DFT results

Q: What does r2SCAN+rVV10 give for Ba4GeP4 (P-43n, no. 218)?
A: The mean atomic volume is 31 Å3/atom.

Q: What does DFT-r2SCAN give for ScZn2 (P6/mmm) (-2% biaxial strain in the (0001) plane)?
A: The strain component in the direction normal to (0001) is 1.560 %.